Simulation summary

crystal; space group; functional; result
Ba6IrO; P-31m; DFT-r2SCAN; "unit-cell volume (8 atoms) 386.8 Å³; volume per atom 48.35 Å³"
TiPt2Cu; P4/mmm; MACE-MPA-0 (machine-learned potential); volume of the conventional unit cell (4 atoms) 59.24 Å³
Sr3Ga2Ge4O14; P321; DFT-r2SCAN; "volume of the conventional unit cell (Z = 1) 299.9 Å³; volume per atom 13.04 Å³"
Cs2SiH6; Fm-3m; r2SCAN+rVV10; "volume of the conventional unit cell 599.4 Å³; number of atoms in the cell 36"
TaAu2; I4/mmm; DFT (LDA); "unit cell volume 99.50 Å³; number of atoms in the cell 6"
Al2Sn2SeS3; Fmm2; AM05; "volume of the unit cell 764.9 Å³; number of formula units Z 4; volume per atom 23.90 Å³"
ThZr5Ge2O16; P-42m; DFT-r2SCAN; "unit cell volume 278.4 Å³; number of formula units Z 1; volume per atom 11.60 Å³"
RhNbF8; P-1; r2SCAN+rVV10; "volume of the unit cell 272.6 Å³; number of formula units Z 2"
defect chalcopyrite CdAl2Se4; I-4; DFT-PBEsol; "cell volume V 353.5 Å³; number of atoms in the cell 14"
Ti; Im-3m; DFT (LDA); volume of the conventional unit cell (2 atoms) 31.76 Å³
RbNi3BiS2; R-3m; r2SCAN+rVV10; "unit cell volume (hexagonal axes) 468.5 Å³; number of formula units Z 3"
β-YAl3; -; DFT-PBEsol; "unit-cell volume (hexagonal axes) 683.4 Å³; number of formula units Z 9"
ScGaAlN3; P3m1; DFT-PBE; "unit cell volume 59.58 Å³; number of formula units Z 1; volume per atom 9.930 Å³"
AgIn; P-1; DFT-PBEsol; "cell volume V 82.08 Å³; number of atoms in the cell 4"
CuCd2GaTe4; Pmn21; DFT-r2SCAN; unit-cell volume (Z = 2) 497.0 Å³
cubic NaBH4; F-43m; DFT-PBE; "conventional cell volume 229.7 Å³; number of atoms in the cell 24"